Calculated properties

lead sulfide (Pb$_{4}$S$_{3}$) (C2/m) | LDA | D(E) averaged from about 0.4 eV below to about 0.4 eV above E$_{F}$: 0.333 states/eV per atom
CuInSnSe4 (Imma) | LDA | D(E) averaged from about 0.4 eV below to about 0.4 eV above E$_{F}$: 0.323 states/eV per atom
V10NiPt (P-1) | LDA | D(E) averaged from about 0.4 eV below to about 0.4 eV above E$_{F}$: 1.011 states/eV per atom
Sc-Au-Zn compound Sc$_{4}$AuZn$_{3}$ (P4/mmm), substitutional Li impurity at the Zn site (Li$_{Zn}$) (site 3 of 3), 1/12 substitution | r2SCAN+SOC | D(E) averaged from about 0.4 eV below to about 0.4 eV above E$_{F}$: 0.671 states/eV per atom
Ca-In compound Ca$_{5}$In$_{2}$ (C2/c), neutral Ca vacancy (V$_{Ca}$) (13-fold site), 28 atoms per supercell | r²SCAN | D(E) averaged from about 0.4 eV below to about 0.4 eV above E$_{F}$: 0.727 states/eV per atom
Pd-Ag-Al compound Pd$_{3}$Ag$_{2}$Al (C2/m) | HSE | D(E) averaged from about 0.4 eV below to about 0.4 eV above E$_{F}$: 0.213 states/eV per atom
Pt5Se8Te2 (P3m1), neutral Pt-on-Te antisite (site 1 of 2), 45-atom cell | rVV10 | D(E) averaged from about 0.4 eV below to about 0.4 eV above E$_{F}$: 0.311 states/eV per atom
molybdenum mononitride (P6$_{3}$/mmc), substitutional Na impurity at the Mo site (Na$_{Mo}$) (site 1 of 2), 25% Na-doped | LDA | D(E) averaged from about 0.4 eV below to about 0.4 eV above E$_{F}$: 0.210 states/eV per atom
Pt-Zn-Ga compound Pt$_{4}$Zn$_{3}$Ga (C2/m), substitutional Al impurity at the Ga site (Al$_{Ga}$), 1/4 substitution | HSE03 | D(E) averaged from about 0.4 eV below to about 0.4 eV above E$_{F}$: 0.185 states/eV per atom
Au2CuSn3 (P6322) | vdW-DF3-opt2 | D(E) averaged from about 0.4 eV below to about 0.4 eV above E$_{F}$: 0.361 states/eV per atom
ordered Ti$_{2}$Mo$_{0.5}$W$_{0.5}$SeTe$_{5}$ (Cm), [010] axis strained by -3%, remaining dimensions unchanged | rVV10 | D(E) averaged from about 0.4 eV below to about 0.4 eV above E$_{F}$: 0.801 states/eV per atom | energy difference ΔE with respect to the unstrained lattice: 6.349 meV per atom | σ$_{uniaxial}$ (tensile > 0): -2.681 GPa
Sn3Si3C4Ge2 (P3m1), at 4 GPa | mBEEF | D(E) averaged from about 0.4 eV below to about 0.4 eV above E$_{F}$: 0.125 states/eV per atom
Cu-Rh-Al compound CuRhAl$_{12}$ (R$\bar{3}$) | GGA-PBEsol | D(E) averaged from about 0.4 eV below to about 0.4 eV above E$_{F}$: 0.368 states/eV per atom
Ge$_{3}$Si$_{4}$C$_{3}$ (Cm) | MS-B86bl | D(E) averaged from about 0.4 eV below to about 0.4 eV above E$_{F}$: 0.123 states/eV per atom
Ba-Cu-Ga-Al compound Ba$_{2}$CuGa$_{3}$Al$_{4}$ (C222), substitutional Pb impurity at the Ga site (Pb$_{Ga}$) (5-fold site), 1/9 substitution | r²SCAN | D(E) averaged from about 0.4 eV below to about 0.4 eV above E$_{F}$: 0.322 states/eV per atom
Ba-Al compound Ba$_{2}$Al (I4/mmm), substitutional Zn impurity at the Al site (Zn$_{Al}$), 1/9 substitution | SOGGA11 (remark: doubtful: it relaxed to a cell whose proportions differ from the given one's by over 8%) | D(E) averaged from about 0.4 eV below to about 0.4 eV above E$_{F}$: 0.999 states/eV per atom
Ni7Ge2Si2 (P3m1), at 6 GPa | rSCAN | D(E) averaged from about 0.4 eV below to about 0.4 eV above E$_{F}$: 0.479 states/eV per atom
Be-Fe compound Be$_{5}$Fe (F$\bar{4}$3m), spin-unpolarized | r²SCAN | D(E) averaged from about 0.4 eV below to about 0.4 eV above E$_{F}$: 0.663 states/eV per atom | E − E$_{FM}$ (reference started ferromagnetic): 336.7 meV per Fe atom
Fe2PtPd4Ni5 (Pm) | GGA-PBEsol | D(E) averaged from about 0.4 eV below to about 0.4 eV above E$_{F}$: 1.049 states/eV per atom | spin polarization P close to the Fermi level: -48.42 % | largest single-site spin moment (m$_{max}$): 3.029 μB
Sc-Ir-Bi compound ScIrBi (F$\bar{4}$3m), neutral Ar interstitial (Ar$_{i}$), 24 atoms per supercell | TPSS | D(E) averaged from about 0.4 eV below to about 0.4 eV above E$_{F}$: 0.731 states/eV per atom
Sc2FeAg (P4/mmm), neutral Ag interstitial, 32-atom cell | GGA-PBEsol | D(E) averaged from about 0.4 eV below to about 0.4 eV above E$_{F}$: 0.568 states/eV per atom
Ta6NbMo5 (Immm) | vdW-DF3-opt1 | D(E) averaged from about 0.4 eV below to about 0.4 eV above E$_{F}$: 0.874 states/eV per atom
Rh-Pd-In compound RhPdIn$_{2}$ (P4/mmm), neutral Pd-on-Rh antisite defect (Pd$_{Rh}$), 32 atoms per supercell | HSE | D(E) averaged from about 0.4 eV below to about 0.4 eV above E$_{F}$: 0.352 states/eV per atom
WRe3P6Sb2 (Cm) | GGA-PBEsol | D(E) averaged from about 0.4 eV below to about 0.4 eV above E$_{F}$: 0.381 states/eV per atom
LaSnSe (P4/nmm) | r2SCAN+SOC | D(E) averaged from about 0.4 eV below to about 0.4 eV above E$_{F}$: 0.433 states/eV per atom
Cr5B3 (I4/mcm), +3.38% shear strain between [001] and [100] | TASK | D(E) averaged from about 0.4 eV below to about 0.4 eV above E$_{F}$: 0.733 states/eV per atom
RuBC (Pmm2), SL with (m, n) = (1, 1) | HSE | D(E) averaged from about 0.4 eV below to about 0.4 eV above E$_{F}$: 0.440 states/eV per atom
Ca5Au2 (P-1) | HSE | D(E) averaged from about 0.4 eV below to about 0.4 eV above E$_{F}$: 0.650 states/eV per atom
zirconium vanadium carbide (Zr$_{3}$V$_{3}$C) (Fd$\bar{3}$m) | GAM | D(E) averaged from about 0.4 eV below to about 0.4 eV above E$_{F}$: 1.441 states/eV per atom
Ni-Au-Ag-In compound Ni$_{6}$AuAg$_{3}$In$_{2}$ (P3m1), neutral native Au interstitial (Au$_{i}$), 36 atoms per supercell | AM05 | D(E) averaged from about 0.4 eV below to about 0.4 eV above E$_{F}$: 1.015 states/eV per atom
Zr7TaHg8 (I4/mmm), middle pair | r²SCAN | D(E) averaged from about 0.4 eV below to about 0.4 eV above E$_{F}$: 0.843 states/eV per atom | pair binding energy (negative = bound): -0.045 eV
cobalt digermanide (Cmce), +3% (100) biaxial strain | GGA-PBEsol | D(E) averaged from about 0.4 eV below to about 0.4 eV above E$_{F}$: 0.492 states/eV per atom | energy difference ΔE with respect to the unstrained lattice: 19.71 meV per atom | average in-plane stress (tensile positive): 7.151 GPa